DFT results

Pd5Pt2Pb (space group P4/mmm)
functional: GGA-PBE
total magnetic moment: 0.00 μB/formula unit

Y2IrO6 (space group P21/c)
functional: r²SCAN
total magnetic moment: 0.00 μB/formula unit